According to an independent-particle absorption spectrum (r²SCAN+rVV10, shifted to HSE06's gap), InSbBr₆ [C2, monoclinic] has a calculated offset of the absorption edge above Eg of 0.40 eV, a birefringence (λ = 589 nm) of 0.057 and a refractive index n (λ = 589 nm) of 2.34.